TiCoSn (F-43m) / AM05 / conventional cell volume: 202.1 Å³ / number of atoms in the cell: 12
Ba3PbMg2F12 (Amm2) / DFT-HSE06 / conventional cell volume: 533.5 Å³ / number of atoms in the cell: 36
iron trigallide (FeGa3) (P4_2/mnm, tetragonal) / r2SCAN+rVV10 / conventional cell volume (Z = 4): 245.9 Å³ / volume per atom: 15.37 Å³
Sb2S3 (P21/c) / r2SCAN+D3(BJ) / conventional cell volume: 521.5 Å³ / number of atoms in the cell: 20
P1 Rh1 Se1 (P2_13, cubic) / DFT-r2SCAN / conventional cell volume: 197.6 Å³ / number of atoms in the cell: 12 / volume per atom: 16.47 Å³
Rh1 Ti1 Zn1 (P4mm, tetragonal) / PET-OMat-S (machine-learned potential) / conventional cell volume (6 atoms): 89.66 Å³ / volume per atom: 14.94 Å³
fluorite-type SnO2 (Fm-3m) / DFT-PBE / conventional cell volume (Z = 4): 140.0 Å³
Mn1 O3 Zr1 (R-3, rhombohedral) / DFT-r2SCAN / conventional cell volume (hexagonal axes, 30 atoms): 366.7 Å³
Ge3 N8 Si3 (Pm, monoclinic) / DFT-PBE / conventional cell volume: 162.6 Å³ / number of atoms in the cell: 14 / volume per atom: 11.61 Å³
Nb1 O3 Sn1 (C2/c, monoclinic) / r2SCAN+rVV10 / conventional cell volume: 579.6 Å³ / number of atoms in the cell: 40
Fe1 O12 Re3 (I2_13, cubic) / r2SCAN+U / conventional cell volume (128 atoms): 3762 Å³ / volume per atom: 29.39 Å³
Ga1 In1 P1 Sb1 (R3m, rhombohedral) / DFT-r2SCAN / conventional cell volume (hexagonal axes): 326.7 Å³ / number of formula units Z: 3